Calculated properties

## Ni₂PtW in Pnma
r2SCAN results
average volume of tungsten atoms by Bader partitioning: 13.0 Å^3
average volume of nickel atoms by Bader partitioning: 10.6 Å^3
average volume of platinum atoms by Bader partitioning: 17.2 Å^3

## Fe₇Mn₆ in P1̄, (101) face
r2SCAN results
surface energy σ: 2.09 J/m2

## MgSb₂Sr₂ in Cmc2₁, Srᵢ center
HSE06 results
(2+/+) level relative to the valence band maximum: 1.28 eV
(2+/+) level's depth below the conduction band minimum: 0.08 eV
(+/0) level relative to the valence band maximum: 1.34 eV
donor ionization energy (+/0): 0.02 eV

## wurtzite AlAs in P63mc, +2.4% uniaxial strain along [0001]
AM05 results
calculated E_g (direct): 1.600 eV
experiment: unstrained AlAs (zincblende, F-43m): smallest direct gap 2.95 eV (300 K)

## Hg₀.₀₆₂₅Mg₀.₉₃₇₅Te/InSb interface on a (110) InSb substrate
HSE06 + spin-orbit coupling results
remark: this method failed a lab check: barrier for electrons
band offset CBM(InSb) − CBM(Hg₀.₀₆₂₅Mg₀.₉₃₇₅Te): -1.222 eV

## O₅SnZn₄ in Pca2₁
r2SCAN+rVV10 results
mean atomic volume: 13.3 Å3/atom

## Ba₃Nb₅O₁₅ in P4/mbm
r2SCAN+rVV10 results
bulk modulus B_0: 177 GPa

## Pb2FeTaO6 in I4/m
LDA+U+SOC results
remark: not the ground state; doubtful
conduction-band effective mass: 0.90 m_0

## TaV2Co5 in I4/mmm, (100) surface, 5.4 Å film
BEEF-vdW results
work function: 4.63 eV

## Sr2ScO3F in P4/nmm, electrons
r2SCAN + spin-orbit coupling results
thermopower at 900 K for a doping level of 1e+18 cm⁻³: -544 μV K⁻¹
thermopower at 900 K for a doping level of 1e+19 cm⁻³: -348 μV K⁻¹
thermopower at 900 K for a doping level of 1e+20 cm⁻³: -162 μV K⁻¹

## ordered Cs₁.₅Rb₀.₅S in P4̄m2, O(S) center, substitution level 1/16
HSE06 results
lattice constant a: 5.682 Å
lattice constant c: 8.037 Å
average nearest-neighbor distance at the 8-coordinate dopant site: 3.312 Å
relative change in volume per atom: -1.577 %

## GdO₈P₂V in C2
r2SCAN+U results
P–O nearest-neighbor distance: 1.51 Å
V–O nearest-neighbor distance: 1.91 Å
Gd–O nearest-neighbor distance: 2.35 Å

## Al₂As₃Ga in Cc, at 600 kelvin
r2SCAN results
lattice heat conductivity: 18 W/m-K
lattice thermal conductivity κ_pure of isotopically pure material: 18 W/m-K
κ_ph with boundary scattering for 100 nm grains: 7.3 W/m-K
lattice thermal diffusivity (D_lat): 10 mm²/s
isochoric volumetric heat capacity: 1.76 MJ/(m³ K)
specific-heat-weighted anharmonic phonon linewidth in percent of frequency: 0.89

## HgCdPCl in Pna21
r2SCAN+rVV10 results
bulk modulus B_0: 14 GPa

## CaRh2GaP in I4mm
r2SCAN results
bare intraband plasma frequency ħω_p: 4.22 eV
minimum Drude plasma frequency over polarization directions: 3.80 eV
lowest volume plasmon energy E_p: 14.45 eV
solar absorptance at zero transmittance: 48 %
light transmittance τ_v of a 10 nm layer: 31 %
spectral width of the indefinite-permittivity range: 0.00 eV

## BaBiNaS₃ in P2₁/m
r2SCAN results
conduction-band effective mass: 0.33 m_0